Calculated properties

ZrTa2N (P4/nmm, tetragonal); PBEsol; cell volume (Z = 2) 120.5 Å³; volume per atom 15.06 Å³
rock-salt nickel monoxide; SevenNet-0 (machine-learned potential); conventional cell volume 75.29 Å³; number of formula units Z 4
Sr2Cu3O5 (Cmmm, orthorhombic); PET-OMat-S (machine-learned potential); volume of the conventional unit cell 271.6 Å³; number of formula units Z 2; volume per atom 13.58 Å³
rock-salt gallium(II) telluride (Fm-3m, cubic); LDA; unit cell volume 195.2 Å³; number of formula units Z 4
BaAu2I4 (I4_1/a, tetragonal); r2SCAN+rVV10; unit cell volume (Z = 4) 1055 Å³
LuY3Ag2 (P4/mmm); PBEsol; cell volume V (6 atoms) 151.0 Å³
GeSi5N8 (Pm); PET-OMAD-S+D3(BJ) (machine-learned potential); cell volume 149.0 Å³; number of atoms in the cell 14
Ru3Al2Si (P-3m1, trigonal); PBEsol; volume of the unit cell 76.73 Å³; number of formula units Z 1
Ti6Rh2Mn3Co (I4mm, tetragonal); r2SCAN; unit cell volume 323.7 Å³; number of formula units Z 2
BaV3NS4 (Pmmn, orthorhombic); r2SCAN; volume of the unit cell (18 atoms) 339.1 Å³
Na2MgSn (P63/mmc); r2SCAN; unit cell volume 220.5 Å³; number of formula units Z 2; volume per atom 27.56 Å³
AsSeCl (P2_1/m, monoclinic); rVV10; cell volume 151.1 Å³; number of atoms in the cell 6; volume per atom 25.18 Å³
Cd5S4Te (R3m, rhombohedral); vdW-DF-cx; unit cell volume (hexagonal axes) 804.1 Å³; number of atoms in the cell 30
Mg6AsP3 (Ia-3); r2SCAN+rVV10; unit cell volume 1759 Å³; number of formula units Z 8
Nb2PtPd3 (Pmm2, orthorhombic); PET-OMAD-S (machine-learned potential); unit cell volume (Z = 1) 91.96 Å³
tantalum dioxide fluoride (P3_121, trigonal); r2SCAN; cell volume V (Z = 3) 179.5 Å³
Hf2ZrNi4As4 (I-42m, tetragonal); r2SCAN; cell volume V (22 atoms) 378.9 Å³
Li2HfIr4Al (I41/amd); PBE; unit cell volume (Z = 4) 453.4 Å³; volume per atom 14.17 Å³
cesium manganese triiodide (P6_3/mmc, hexagonal); r2SCAN; unit-cell volume 413.0 Å³; number of formula units Z 2
CsSb4O6Cl (P6/mmm, hexagonal); optB86b-vdW; unit cell volume 276.0 Å³; number of atoms in the cell 12
titanium(IV) sulfide (Pa-3, cubic); r2SCAN+rVV10; unit cell volume (Z = 4) 214.1 Å³
Ti3W2V (P4/mmm, tetragonal); HSE06 (remark: not the ground state; doubtful: it relaxed to a cell whose proportions differ from the given one's by over 8%); unit cell volume 94.16 Å³; number of atoms in the cell 6
FeMoO3 (P-1, triclinic); r2SCAN+U; unit cell volume (Z = 2) 113.4 Å³
HfV3 (P4/nmm, tetragonal); SevenNet-l3i5 (machine-learned potential); cell volume (Z = 2) 125.6 Å³
tungsten disulphide (P6_3/mmc, hexagonal); optB88-vdW; unit-cell volume (6 atoms) 110.7 Å³
Ga3AsSb2 (Imm2, orthorhombic); PET-OMAD-S (machine-learned potential); unit cell volume 317.4 Å³; number of formula units Z 2
Pb2HgCl6 (I4/mmm); SevenNet-0 (machine-learned potential); unit cell volume 514.6 Å³; number of formula units Z 2
MnZn2 (P6/mmm, hexagonal); PBE; conventional cell volume (3 atoms) 42.42 Å³
Rb2VI3F (Immm, orthorhombic); PET-OMat-S (machine-learned potential); unit cell volume 500.1 Å³; number of formula units Z 2
AlZrTe (P4/nmm, tetragonal); r2SCAN+rVV10; volume of the conventional unit cell (6 atoms) 133.4 Å³
FeRu6Zn (P4/mmm, tetragonal); PBEsol; unit cell volume 103.8 Å³; number of formula units Z 1
YScN2 (R-3m, rhombohedral); PET-OMat-S (machine-learned potential); cell volume V (hexagonal axes) 157.5 Å³; number of atoms in the cell 12